Calculated properties

Crystal & Space group & Theory & Result \\
\hline
MgBaF2 & R-3m & PET-MAD-S 1.6 (machine-learned potential) & cell volume (hexagonal axes, 12 atoms) 284.7 Å³; volume per atom 23.72 Å³ \\
CaNi3P2 & C2/m & r²SCAN & cell volume (24 atoms) 328.8 Å³; volume per atom 13.70 Å³ \\